With MACE-MPA-0 (machine-learned potential), we obtain for CdCu$_2$GeS$_3$Se (No. 1) (P1 order with 67% unlike pairs) an E$_{rel}$ (reference: Cm ordering, 67% unlike pairs) of 15.24 meV atom⁻¹.